Calculated properties

- Fe$_{2}$Ru$_{2}$CuGa$_{7}$ (C2, No. 5): DFT-r2SCAN unit cell volume 328.3 Å³, number of formula units Z 2
- RbBSe$_{3}$ (P2$_{1}$/c, No. 14): DFT-r2SCAN cell volume V 554.1 Å³, number of formula units Z 4
- Cu$_{3}$Ni$_{2}$RhO$_{6}$ (C2/m, No. 12): r2SCAN+U volume of the conventional unit cell 265.9 Å³, number of atoms in the cell 24
- MgSe (P42/mnm): PET-OMAD-S (machine-learned potential) volume of the conventional unit cell 218.2 Å³, number of atoms in the cell 8
- SnPb5S3Se3 (Cm): DFT-r2SCAN unit-cell volume 668.3 Å³, number of atoms in the cell 24
- La$_{3}$Y$_{3}$Zn$_{3}$AlSn$_{2}$ (Imm2, No. 44): DFT-HSE06 cell volume 630.6 Å³, number of atoms in the cell 24
- Mg$_{3}$Bi$_{2}$Sb$_{2}$ (R$\bar{3}$m, No. 166): optB86b-vdW volume of the unit cell (hexagonal axes) 677.0 Å³, number of atoms in the cell 21
- Re$_{2}$PCl$_{13}$ (P2$_{1}$/m, No. 11): r2SCAN+rVV10 conventional cell volume 821.4 Å³, number of atoms in the cell 32
- Be$_{2}$F$_{3}$I (Cm, No. 8): HSE06+D3 cell volume 241.8 Å³, number of formula units Z 2, volume per atom 20.15 Å³
- BaPd$_{2}$Ge$_{2}$ (I4/mmm, No. 139): DFT-r2SCAN unit cell volume (Z = 2) 222.8 Å³
- hurlbutite (CaBe$_{2}$(PO$_{4}$)$_{2}$): DFT-r2SCAN conventional cell volume 568.9 Å³, number of atoms in the cell 52, volume per atom 10.94 Å³
- C$_{10}$H$_{16}$Li$_{4}$N$_{2}$O$_{10}$ (P$\bar{1}$, No. 2): r2SCAN+rVV10 volume of the unit cell (Z = 1) 349.0 Å³